Computed values

Ni16Ca6Si7 (R3m, no. 160); DFT-r2SCAN; volume of the unit cell (hexagonal axes, Z = 3): 1250 Å³
LiAsF6·3H2O (P63mc); r2SCAN+rVV10; unit-cell volume: 312.8 Å³; number of formula units Z: 2; volume per atom: 9.200 Å³
CuAg2Sr2O2Se2 (I4/mmm, no. 139); DFT-PBEsol; unit-cell volume: 316.9 Å³; number of formula units Z: 2
Zn3Hg2S3Se2 (Cm, no. 8); PET-OMat-S (machine-learned potential); unit cell volume: 482.9 Å³; number of formula units Z: 2